First-principles data

Task: estimate the rVV10 result for SnTiO<sub>3</sub> [P2<sub>1</sub>/m, monoclinic] ((010) biaxial strain, ε<sub>∥</sub> = +2.4%, ε<sub>⊥</sub> = 0).
Answer: softest optical mode frequency at q = 0 (negative if unstable) 52.63 cm-1

Q: What does r2SCAN meta-GGA give for Cd3STe2 [Imm2] (-2% biaxial strain in the (001) plane)?
A: The softest optical mode frequency at q = 0 (negative if unstable) is 33.59 cm-1.

Q: What does DFT (PBEsol) give for ordered Cd<sub>0.5</sub>Zn<sub>0.5</sub>SnAs<sub>2</sub> [I-4, tetragonal]?
A: The softest optical mode frequency at q = 0 (negative if unstable) is 48.80 cm-1.

Q: What does DFT (PBEsol) give for Sc<sub>2</sub>PbSnO<sub>6</sub> [R3, rhombohedral]?
A: The softest optical mode frequency at q = 0 (negative if unstable) is 81.67 cm-1, the average high-frequency dielectric constant is 5.485, the direction-averaged n(0) is 2.342 and the double refraction (n<sub>e</sub> − n<sub>o</sub>) is -0.059.